r2SCAN meta-GGA run on SiTeS in #57 finished: net moment = 0.00 μB/formula unit
r²SCAN+D4 run on Ag2CO3 in #11 finished: net moment = 0.00 μB/formula unit
DFT (PBEsol) run on MnFeCoNi in #119 (remark: another spin order may be lower) finished: net moment = 4.01 μB/formula unit
r2SCAN meta-GGA run on TiSiSb in #129 finished: total spin moment = 0.00 μB per formula unit
r2SCAN meta-GGA run on LaMnGe2 in #11 finished: total spin moment = 0.00 μB per formula unit
r2SCAN meta-GGA run on CaZrSb in #129 finished: total magnetic moment per formula unit = 0.00 μB
r2SCAN meta-GGA run on Sr5In2Ge in #140 finished: total magnetic moment = 1.64 μB/formula unit
r2SCAN meta-GGA run on La2Ti3O9 in C2/m finished: magnetic moment = 0.00 μB per formula unit
r²SCAN+rVV10 run on K2CrBr4 in #12 finished: total magnetic moment = 0.00 μB/formula unit
r²SCAN+rVV10 run on CsLi2BS3 in #62 finished: magnetic moment = 0.00 μB per formula unit
r²SCAN+rVV10 run on TaCuCo4 in #216 finished: total magnetic moment = 5.54 μB/formula unit
DFT (PBE) run on Y2MnB2C2 in #72 finished: magnetic moment per formula unit = 0.01 μB